DFT results

Al3FeGaNi3 (space group P4mm) by PET-OMat-S (machine-learned potential) -> volume of the conventional unit cell (8 atoms) 96.16 Å³, volume per atom 12.02 Å³
HfN4TaV2 (space group Pmm2) by r2SCAN -> cell volume (Z = 1) 80.16 Å³
InOSe2Y (space group P4/nmm) by MACE-MPA-0 (machine-learned potential) -> unit cell volume 219.8 Å³, number of formula units Z 2
PdSiSr (space group P213) by r2SCAN -> unit cell volume (Z = 4) 277.9 Å³